Simulation summary

crystal & space group & method & result \\
\hline
TiTaBi & P4/nmm & r2SCAN+rVV10 & ε2 at 0.5 eV excluding the intraband (Drude) term 47; ε2 at 0.75 eV excluding the intraband (Drude) term 38; ε2 at 1 eV excluding the intraband (Drude) term 43; ε2 at 1.25 eV excluding the intraband (Drude) term 25; ε2 at 1.5 eV excluding the intraband (Drude) term 23; ε2 at 2 eV excluding the intraband (Drude) term 11 \\
Ba2Pd6GaSb & R-3m & DFT-r2SCAN & ε2 at 0.5 eV excluding the intraband (Drude) term 24; ε2 at 0.75 eV excluding the intraband (Drude) term 32; ε2 at 1 eV excluding the intraband (Drude) term 40; ε2 at 1.25 eV excluding the intraband (Drude) term 24; ε2 at 1.5 eV excluding the intraband (Drude) term 20; ε2 at 2 eV excluding the intraband (Drude) term 17 \\
Ti2NiB2 & P4/mbm & DFT-r2SCAN & ε2 at 0.5 eV excluding the intraband (Drude) term 25; ε2 at 0.75 eV excluding the intraband (Drude) term 33; ε2 at 1 eV excluding the intraband (Drude) term 38; ε2 at 1.25 eV excluding the intraband (Drude) term 28; ε2 at 1.5 eV excluding the intraband (Drude) term 19; ε2 at 2 eV excluding the intraband (Drude) term 21 \\
La4Bi2TeSe & P2/m & r2SCAN+rVV10 & ε2 at 0.5 eV excluding the intraband (Drude) term 11; ε2 at 0.75 eV excluding the intraband (Drude) term 4.1; ε2 at 1 eV excluding the intraband (Drude) term 1.8; ε2 at 1.25 eV excluding the intraband (Drude) term 1.2; ε2 at 1.5 eV excluding the intraband (Drude) term 3.0; ε2 at 2 eV excluding the intraband (Drude) term 6.1 \\
YZnGa & Imm2 & DFT-r2SCAN & ε2 at 0.5 eV excluding the intraband (Drude) term 37; ε2 at 0.75 eV excluding the intraband (Drude) term 16; ε2 at 1 eV excluding the intraband (Drude) term 11; ε2 at 1.25 eV excluding the intraband (Drude) term 15; ε2 at 1.5 eV excluding the intraband (Drude) term 28; ε2 at 2 eV excluding the intraband (Drude) term 11 \\
BaPd2Al & P6_3/mmc & DFT-r2SCAN & ε2 at 0.5 eV excluding the intraband (Drude) term 93; ε2 at 0.75 eV excluding the intraband (Drude) term 35; ε2 at 1 eV excluding the intraband (Drude) term 19; ε2 at 1.25 eV excluding the intraband (Drude) term 12; ε2 at 1.5 eV excluding the intraband (Drude) term 8.9; ε2 at 2 eV excluding the intraband (Drude) term 6.9 \\
BaCu3Si & P4/nmm & DFT-r2SCAN & ε2 at 0.5 eV excluding the intraband (Drude) term 22; ε2 at 0.75 eV excluding the intraband (Drude) term 13; ε2 at 1 eV excluding the intraband (Drude) term 12; ε2 at 1.25 eV excluding the intraband (Drude) term 20; ε2 at 1.5 eV excluding the intraband (Drude) term 18; ε2 at 2 eV excluding the intraband (Drude) term 15 \\
Ca4NiZn3 & Pmm2 & DFT-r2SCAN & ε2 at 3 eV excluding the intraband (Drude) term 4.8; ε2 at 5 eV excluding the intraband (Drude) term 2.9 \\
Ti3TaC2As2 & P3m1 & DFT-r2SCAN & ε2 at 0.5 eV excluding the intraband (Drude) term 54; ε2 at 0.75 eV excluding the intraband (Drude) term 36; ε2 at 1 eV excluding the intraband (Drude) term 29; ε2 at 1.25 eV excluding the intraband (Drude) term 26; ε2 at 1.5 eV excluding the intraband (Drude) term 24; ε2 at 2 eV excluding the intraband (Drude) term 17 \\
Sr2CaPd4Sb3 & P-4m2 & DFT-r2SCAN & ε2 at 0.5 eV excluding the intraband (Drude) term 42; ε2 at 0.75 eV excluding the intraband (Drude) term 23; ε2 at 1 eV excluding the intraband (Drude) term 17; ε2 at 1.25 eV excluding the intraband (Drude) term 17; ε2 at 1.5 eV excluding the intraband (Drude) term 16; ε2 at 2 eV excluding the intraband (Drude) term 10 \\
Ca2Pt3AgGe4 & P-4m2 & DFT-r2SCAN & ε2 at 0.5 eV excluding the intraband (Drude) term 84; ε2 at 0.75 eV excluding the intraband (Drude) term 54; ε2 at 1 eV excluding the intraband (Drude) term 35; ε2 at 1.25 eV excluding the intraband (Drude) term 23; ε2 at 1.5 eV excluding the intraband (Drude) term 19; ε2 at 2 eV excluding the intraband (Drude) term 12 \\
FePd6Te & P4/mmm & DFT-r2SCAN & ε2 at 3 eV excluding the intraband (Drude) term 12; ε2 at 5 eV excluding the intraband (Drude) term 5.2 \\
FeNiPt2 & P4/mmm & DFT-r2SCAN & ε2 at 3 eV excluding the intraband (Drude) term 13; ε2 at 5 eV excluding the intraband (Drude) term 5.8 \\
Ca2NiPt3As4 & P-4m2 & DFT-r2SCAN & ε2 at 0.5 eV excluding the intraband (Drude) term 72; ε2 at 0.75 eV excluding the intraband (Drude) term 38; ε2 at 1 eV excluding the intraband (Drude) term 32; ε2 at 1.25 eV excluding the intraband (Drude) term 30; ε2 at 1.5 eV excluding the intraband (Drude) term 20; ε2 at 2 eV excluding the intraband (Drude) term 11 \\
Y8AsP3Te4 & R-3m & r2SCAN+rVV10 & ε2 at 0.5 eV excluding the intraband (Drude) term 8.9; ε2 at 0.75 eV excluding the intraband (Drude) term 4.6; ε2 at 1 eV excluding the intraband (Drude) term 2.4; ε2 at 1.25 eV excluding the intraband (Drude) term 1.5; ε2 at 1.5 eV excluding the intraband (Drude) term 3.0; ε2 at 2 eV excluding the intraband (Drude) term 5.2 \\
CaRuB & P-6m2 & DFT-r2SCAN & ε2 at 3 eV excluding the intraband (Drude) term 11; ε2 at 5 eV excluding the intraband (Drude) term 5.6 \\